With r2SCAN + SOC, we obtain for BaCuScTe3 (Cmcm) (remark: The undoped crystal's own electrons and holes change the coefficient by 10 μV/K or more up to 10¹⁹ per cm³ at 600 K and up to 10¹⁹ at 900 K, and the second set's often at heavier doping and lower temperature too. Those values hang on the gap, and on giving electrons and holes the same relaxation time. r2SCAN usually makes a gap too narrow. HSE06 gives these bands a gap of 0.60 eV) a undoped conductivity over relaxation time (a, 300 K) of 0.015 ×10¹⁸ per Ω m s, a undoped conductivity over relaxation time (a, 600 K) of 0.45 ×10¹⁸ per Ω m s, a undoped conductivity over relaxation time (a, 900 K) of 1.8 ×10¹⁸ per Ω m s, a undoped conductivity over relaxation time (b, 300 K) of 0.0045 ×10¹⁸ per Ω m s, a undoped conductivity over relaxation time (b, 600 K) of 0.14 ×10¹⁸ per Ω m s and a undoped conductivity over relaxation time (b, 900 K) of 0.55 ×10¹⁸ per Ω m s.
With r2SCAN meta-GGA, we obtain for Mo8W2Sc (C2/m) an absorption of a small sphere in water (400 to 700 nm) of 9.8 μm²/μm³ and an absorption of a small sphere in water (700 to 1350 nm) of 3.5 μm²/μm³.
With r2SCAN+rVV10, we obtain for Sn-119 Mossbauer data on Sn4AsSe6 (Cc) a mean isomer shift against CaSnO3 or SnO2 of 3.31 mm/s.
With r2SCAN meta-GGA, we obtain for AgEu (Pnma) a plasma frequency of 3.03 eV, a rms Fermi velocity of 3.82 ×10⁵ m/s, a resistivity times mean free path of 23.0 ×10⁻¹⁶ Ω m², a lowest plasma frequency of 2.79 eV, a highest plasma frequency of 3.34 eV and a resistivity times mean free path along best axis of 18.4 ×10⁻¹⁶ Ω m².
With SevenNet-l3i5 (machine-learned potential), we obtain for Ta2Ni2Au (P4/mbm) a shear modulus (Hill average) of 59.53 GPa, a Young's modulus (Hill average) of 163.2 GPa, an elastic constant C11 of 283.4 GPa, an elastic constant C12 of 164.7 GPa, an elastic constant C13 of 186.3 GPa and an elastic constant C33 of 252.3 GPa.
With r2SCAN+SOC, we obtain for substitutional Ga on the Al site (site 1 of 3) in Al5Ti (C2/m) (1-in-30 replacement) (remark: doubtful: it includes the strain energy of another functional's geometry) a substitution energy of 0.16 eV.
With r2SCAN+rVV10, we obtain for Bi2CaO4 (R-3m) a calculated least direct gap of 2.69 eV and a calculated band gap with spin-orbit coupling of 2.51 eV.
Calculations on PbCaSr (Pnma) (shear strain of +2.4% between the [010] and [001] directions) with r2SCANh yield a calculated band gap of 0.93 eV.
With r2SCAN + SOC, we obtain for conduction electrons in InGeTaO6 (P-31c) a Seebeck coefficient at 300 K (doping 1e+18 per cm³) of -382 μV/K, a Seebeck coefficient at 300 K (doping 1e+19 per cm³) of -194 μV/K, a Seebeck coefficient at 300 K (doping 1e+20 per cm³) of -69 μV/K and a Seebeck coefficient at 300 K (doping 1e+21 per cm³) of -51 μV/K.
With r2SCAN meta-GGA, we obtain for UIn2Ra3O9 (P-3m1) a hole mass (in the ab plane) of 1.8 m_e and a hole mass (along c) of 47 m_e.
With DFT (PBEsol), we obtain for NbPd (P4/nmm) a lowest optical phonon at the zone centre (negative if imaginary) of 135.9 cm⁻¹.
With r2SCAN meta-GGA, we obtain for GaIrNi (Cm) a plasma frequency of 4.22 eV, a rms Fermi velocity of 4.32 ×10⁵ m/s, a resistivity times mean free path of 14.0 ×10⁻¹⁶ Ω m², a lowest plasma frequency of 3.39 eV, a highest plasma frequency of 4.83 eV and a resistivity times mean free path along best axis of 11.7 ×10⁻¹⁶ Ω m².